## chalcopyrite silver aluminum telluride, neutral Ag vacancy (V_Ag), Ag-rich
r²SCAN+rVV10 results
formation energy before geometry optimization: 0.89 eV

## RbBe2ScCl8 (R-3, No. 148)
r²SCAN+rVV10 results
ΔE_hull: 31 meV atom⁻¹
cohesive energy: 4.02 eV atom⁻¹
volumetric mass density: 2.59 g cm⁻³

## ordered Ta2Ga0.5Al0.5 (P4/mcc, No. 124)
r2SCAN results
DOS at the Fermi level (SOC included): 0.58 per eV per atom

## Pt5GaSi (P4/mmm, No. 123)
r2SCAN results
remark: metallic, and in good metals electrons carry most of the heat
K/G: 2.81
longitudinal wave velocity: 4.52 km/s
vt: 2.22 km/s
Debye velocity: 2.50 km/s
TD: 300 K
κ_min: 0.81 W/(m·K)

## CaV0.125Sn0.875O3 (Pnma), random alloy
HSE06 results
calculated band gap Eg: 2.9 eV

## La5RhS4 (I4/mmm)
r²SCAN+rVV10 results
spectral reflectance R(λ) at 450 nm: 34 %
spectral reflectance R(λ) at 550 nm: 22 %
spectral reflectance R(λ) at 633 nm: 35 %
spectral reflectance R(λ) at 650 nm: 39 %

## Cr2VMoO6 (R3), at 300 K
r²SCAN+U results
phonon frequency below which 50% of the heat is carried: 87 1/cm
phonon frequency below which 90% of the heat is carried: 232 1/cm

## L12 TiPt3 (Pm-3m, No. 221), 600 K
r2SCAN results
median free path of the heat carriers: 4.2 nm
median vg (heat carriers): 2.0 km/s
κ-weighted median phonon relaxation time: 2.6 ps

## KNaMg2H2F4 (Immm, No. 71)
PBE0 results
atomic volume: 12 Å³ per atom

## NaPd3B (P6/mmm, No. 191)
PET-OMAD-S (machine-learned potential) results
min. optical phonon freq. at Γ (imag. as negative): 82.35 1/cm

## MgB3N3Se (P-3, No. 147)
HSE06 results
calculated Eg (direct): 3.96 eV

## Sn6Te3Se2S (C2/m, No. 12)
r²SCAN+rVV10 results
plasmonic FOM (−Re ε/Im ε) at 633 nm: 0.08
solar-weighted absorptance of an optically thick sample: 36 %
VLT (10 nm film): 10 %
width of the hyperbolic region: 0.00 eV
average interband ε₂ between 800 and 2500 nm: 29

## La2Rh4IrB4 (Fmmm, No. 69)
r2SCAN results
atomic volume: 14 Å³ per atom

## Ca7(CN2)3F8 (C2/m)
r²SCANh results
net spin moment: 0.0 μB per atom

## Sr4Ga(CN2)N3 (P21/c, No. 14)
r2SCAN results
elastic constant C46: -7.0 GPa

## Sr5As4 (Cmce), (001) surface, ending in 2 Sr over As, from the bulk band edges
r²SCAN+rVV10 results
surface electron affinity (EA): 1.8 eV